- ordered Cd₂SnS₁.₅Se₁.₅ (Cm, monoclinic): MACE-MPA-0 (machine-learned potential) lowest zone-center optical phonon frequency (negative if imaginary) -48.38 cm⁻¹
- CaIn₂O₄ (Cmcm, orthorhombic): r2SCAN+D4 lowest zone-center optical phonon frequency (negative if imaginary) 54.92 cm⁻¹, direction-averaged optical dielectric constant 4.225, direction-averaged n(0) 2.055
- Ca₃Al₂O₆ (I4/mmm, tetragonal), pressure: 6 GPa: GGA-PBEsol lowest zone-center optical phonon frequency (negative if imaginary) 131.1 cm⁻¹, direction-averaged optical dielectric constant 3.691, direction-averaged n(0) 1.921, ne − no 0.037 [experiment: Ca3Al2O6 (phase not stated) at ambient pressure: refractive index = 1.71 (at 589 nm, cubic)]
- Ga4Al3As7 (R3m): GGA-PBEsol lowest zone-center optical phonon frequency (negative if imaginary) 35.55 cm⁻¹
- WNbMo₄ (P-3m1, trigonal): PET-OMat-S (machine-learned potential) lowest zone-center optical phonon frequency (negative if imaginary) 159.4 cm⁻¹
- SnPbGe₃Si₃ (Pm, monoclinic), under biaxial strain of +1.6% in the (001) plane, other dimensions fixed: r²SCAN lowest zone-center optical phonon frequency (negative if imaginary) 45.19 cm⁻¹
- Co₂Al₂Si (P-3m1, trigonal): LDA lowest zone-center optical phonon frequency (negative if imaginary) 236.1 cm⁻¹
- Cu2CdGeTe4 (I-42m): GGA-PBEsol lowest zone-center optical phonon frequency (negative if imaginary) 41.38 cm⁻¹